With r²SCAN + SOC, we obtain for Hg2CdTeSe2 (Cmc21) (remark: The undoped crystal's own electrons and holes change the coefficient by 10 μV/K or more up to 10¹⁹ per cm³ at 300 K, up to 10²⁰ at 600 K and up to 10²⁰ at 900 K, and the second set's often at heavier doping and lower temperature too. Those values, of which some even have their sign reversed, hang on the gap, and on giving electrons and holes the same relaxation time. r2SCAN usually makes a gap too narrow. HSE06 gives these bands a gap of 0.29 eV) a undoped Seebeck coefficient (300 K) of -86 μV/K, a undoped Seebeck coefficient (600 K) of -83 μV/K and a undoped Seebeck coefficient (900 K) of -80 μV/K.
Calculations on tetragonal Al2In3AsSb4 (#119) with HSE06 hybrid DFT yield a computed smallest direct gap of 0.711 eV.
With r2SCAN meta-GGA, we obtain for LiTi2(AsO4)3 (R-3c) an energy above hull of 0.0 meV/atom, a cohesive energy of 5.08 eV/atom and a density of 3.58 g/cm³.
With r²SCAN+rVV10 with HSE06 band edges, we obtain for Bi_i in tetragonal Bi2Ba4O (#107) (in the growth that favours it most) (remark: further charges may be stable) a formation energy with Fermi level at valence band top (charge +1) of 1.21 eV and a formation energy with Fermi level at valence band top (charge 0) of 1.43 eV.
Calculations on Mo2Zr Laves phase with HSEsol yield a magnetic moment of 0.00 μB per atom.
Calculations on triclinic SnSrO (#2) with r2SCAN meta-GGA yield a formation energy of -1.90 eV per atom.
With r2SCAN meta-GGA, we obtain for tetragonal AuLa2O4 (#139) a mean Bader charge (La) of 2.13 e, a mean Bader charge (Au) of 0.73 e and a mean Bader charge (O) of -1.25 e.
Calculations on orthorhombic AlCu (#62) with r2SCAN meta-GGA yield a states at the Fermi level of 0.21 per eV per atom.
Calculations on orthorhombic Th2O9P2 (#64) with r2SCAN meta-GGA yield an electron density of states mass of 3.8 m_e, an effective density of conduction states at 300 K of 1.8e+20 per cm³, a distance to the next conduction band of 0.00 eV, a hole mass of 3.9 m_e, a hole density of states mass of 4.8 m_e and an effective density of valence states at 300 K of 2.6e+20 per cm³.
With r²SCAN+U, we obtain for neutral V_Co in tetragonal CoBa2Si2O7 (#113) (Co-rich) a change of net moment of 5 μB.
Calculations on Rb4AgCu3F12 (I4/mmm) with r2SCAN meta-GGA yield an electron effective mass of 1.80 electron masses.
Calculations on TiAl3-type Pd3V (+1.5% shear strain between [100] and [001]) with r2SCAN meta-GGA yield a mean distance to the nearest neighbour of 2.718 Å, a shortest distance from Pd to its first shell of neighbours of 2.716 Å and a longest distance from Pd to its first shell of neighbours of 2.762 Å.